{"compound": "scandium monosulfide (100) (Fm-3m)/molybdenum monoboride (001) (I4₁/amd) interface", "method": "r2SCAN+rVV10", "work of separation [J/m²]": 1.83, "shortest distance across [Å]": 2.34, "contact potential [eV]": -1.91}
{"compound": "yttrium phosphide (100) (Fm-3m)/nickel diantimonide (010) (Pnnm) interface, coincidence cell 4", "method": "r2SCAN+rVV10", "work of separation [J/m²]": 0.931, "shortest distance across [Å]": 2.54, "contact potential [eV]": -0.694}
{"compound": "magnesium silicon arsenide (110) (I-42d)/cadmium silicon arsenide (110) (I-42d) interface, coincidence cell 2", "method": "r2SCAN+rVV10", "work of separation [J/m²]": 0.95, "shortest distance across [Å]": 2.34, "interface dipole [eV]": -0.12}
{"compound": "Cmcm ZrSi2(001) on R-3m Bi4Se3(0001)", "method": "r2SCAN+rVV10", "work of separation [J/m²]": 0.69, "shortest distance across [Å]": 2.82, "contact potential [eV]": 0.01}
{"compound": "tantalum hemicarbide (10-10) (P-3m1)/bismuth niobate (110) (Pnna) interface", "method": "r2SCAN+rVV10", "remark": "this method failed a lab check: work of separation", "work of separation [J/m²]": 3.84}
{"compound": "Fm-3m Au(100) on Pm-3m FeRh(110), fit 2", "method": "r2SCAN+rVV10", "work of separation [J/m²]": 3.24, "shortest distance across [Å]": 2.68, "contact potential [eV]": 0.274}
{"compound": "Fm-3m Ag(110) on P213 ZrOS(110)", "method": "r2SCAN+rVV10", "remark": "this method failed a lab check: work of separation", "work of separation [J/m²]": 0.967}
{"compound": "lanthanum copper oxyselenide (102) (P4/nmm)/InGaAs₂(100) (P-4m2) [zincblende (110)] interface", "method": "r2SCAN+rVV10", "work of separation [J/m²]": 0.78, "shortest distance across [Å]": 2.23, "interface dipole [eV]": -0.87}
{"compound": "Mo(110) on C-ended WC(0001) (tungsten carbide structure)", "method": "r2SCAN+rVV10", "work of separation [J/m²]": 8.35, "work of adhesion (at most twice the metal's surface energy) [J/m²]": 6.74, "contact angle [degrees]": 0, "spacing [Å]": 1.43}
{"compound": "gold(111) (Fm-3m)/zinc rhodium oxide (111) (Fd-3m) interface", "method": "r2SCAN+rVV10", "remark": "this method failed a lab check: work of separation", "work of separation [J/m²]": 1.82}
{"compound": "LuIr₂(111) (Fd-3m)/copper(111) (Fm-3m) interface, coincidence cell 2", "method": "r2SCAN+rVV10", "work of separation [J/m²]": 3.62, "shortest distance across [Å]": 2.56, "contact potential [eV]": 0.551}
{"compound": "nickel ditelluride (0001) (P-3m1)/PrMg(110) (Pm-3m) interface", "method": "r2SCAN+rVV10", "work of separation [J/m²]": 1.90, "shortest distance across [Å]": 2.82, "contact potential [eV]": 1.26}
{"compound": "thorium monophosphide (100) (Fm-3m)/NbIr₃(100) (Pm-3m) interface", "method": "r2SCAN+rVV10", "work of separation [J/m²]": 3.96, "shortest distance across [Å]": 2.49, "contact potential [eV]": -2.17}
{"compound": "Ti₅Al₂C₃(0001) (R-3m)/tungsten(110) (Im-3m) interface", "method": "r2SCAN+rVV10", "work of separation [J/m²]": 4.91, "shortest distance across [Å]": 2.62, "contact potential [eV]": -0.260}
{"compound": "platinum manganese (001) (P4/mmm)/lanthanum copper oxyselenide (102) (P4/nmm) interface", "method": "r2SCAN+rVV10", "remark": "this method failed a lab check: work of separation", "work of separation [J/m²]": 1.69}
{"compound": "tungsten monoboride (112) covered by copper(111)", "method": "r2SCAN+rVV10", "work of separation [J/m²]": 3.42, "work of adhesion (at most twice the metal's surface energy) [J/m²]": 3.42, "contact angle [degrees]": 32, "spacing [Å]": 1.71}